Computed values

[HSE] (0 0 1)-oriented LaPb surface (I41/amd, no. 141), 22.1 Å film (remark: doubtful: it includes the strain energy of another functional's geometry): surface energy = 0.5 J/m²
[r²SCAN] Zr3Zn3C (Fd-3m), (211) surface: surface energy = 1.9 J/m²
[r2SCAN+rVV10] (10-10)-oriented Na3ScF6 surface (R-3, no. 148): surface energy = 0.6 J/m²
[r²SCAN] BaAgGa6 (P4/mmm), (110) surface: surface energy = 0.8 J/m²
[r²SCAN] Co2SiO4 (Fddd), (111) surface: surface energy = 0.6 J/m²
[r²SCAN] HfZr5C6 (C2/m), (10-1) surface, ending in HfZr5C6 over HfZr5C6: surface energy = 1.7 J/m²
[r²SCAN] (1 2 0)-oriented CaMg2WN4 surface (Pmn21, no. 31): surface energy = 1.2 J/m²
[r²SCAN] (2 1 0)-oriented SrLaRu2O6 surface (Pmn21, no. 31): surface energy = 1.5 J/m²